{"formula": "Y2Rh6Al3B", "sg": "P-6m2", "xc": "PBEsol+DMFT", "Sommerfeld coefficient γ [mJ/(mol K²)]": 12.46}
{"formula": "Ni3Ir2Cu", "sg": "Fddd", "xc": "r2SCAN meta-GGA", "distance to the convex hull [meV atom⁻¹]": 56, "atomisation energy per atom [eV atom⁻¹]": 5.31, "Fermi-level density of states [per eV per atom]": 0.97, "bare linear specific-heat coefficient γ_b [mJ/(mol K²)]": 13.80, "density [g cm⁻³]": 14.31, "energy of formation including the spin-orbit interaction [eV atom⁻¹]": 0.030}